| formula | symmetry | system | theory | remark | result | experiment |
|---|---|---|---|---|---|---|
| Li4ScSbO6 | C2 | - | DFT-r2SCAN | - | number of electrons in occupied 2p states per O atom 5.2; normalized first moment of the occupied O 2p projected density of states about the VBM -1.64 eV | - |
| Cr3O8 | P-3 | - | r2SCAN+U | - | modulus of elasticity in shear 18 GPa; tensile modulus 41 GPa | - |
| alpha-cristobalite SiO2 | P41212 | sheared by +1.5% between the [001] and [110] axes | HSE06+BSE | - | exciton binding energy (lowest direct state) 1.373 eV; index of refraction n at a wavelength of 589 nm accounting for electron-hole attraction 1.565 | unstrained SiO2 (low (α) cristobalite, P41212): refractive index = 1.48 (at 589 nm, mean index); unstrained SiO2 (α-quartz, P3121): exciton binding energy = 0.6 eV (single crystal, approximate, absorption edge minus first exciton peak) |
| Ba2Cu2HfSe5 | C2/m | electrons | r2SCAN with spin–orbit coupling | The undoped crystal's own electrons and holes change the coefficient by 10 μV/K or more up to 10¹⁸ per cm³ at 300 K, up to 10¹⁹ at 600 K and up to 10²⁰ at 900 K, and the second set's often at heavier doping and lower temperature too. Those values hang on the gap, and on giving electrons and holes the same relaxation time. r2SCAN usually makes a gap too narrow. HSE06 gives these bands a gap of 0.67 eV | thermopower at 600 K for a doping level of 1e+18 cm⁻³ -103 uV/K; thermopower at 600 K for a doping level of 1e+19 cm⁻³ -222 uV/K; thermopower at 600 K for a doping level of 1e+20 cm⁻³ -176 uV/K; thermopower at 600 K for a doping level of 1e+21 cm⁻³ -44 uV/K | - |
| Ag4HgGe2S7 | Cc | N_S defect, 4a site at x = 0.24, y = 0.17, z = 0.86, growth conditions giving the lowest defect formation energy | r2SCAN with HSE06 band edges | - | midgap formation energy 2.32 eV | - |
| Zn2Ti3O8 | P4332 | - | DFT-HSE06 | - | calculated Eg 4.42 eV | - |
| Zr3AlN(021) deposited on HfS3(001) | - | - | r2SCAN+rVV10 | this method failed a lab check: work of separation | ideal work of separation (W_sep) 3.31 J/m2 | - |
| InGa3N3As | Cm | - | DFT-r2SCAN | - | cell volume per atom 14.7 A^3/atom | - |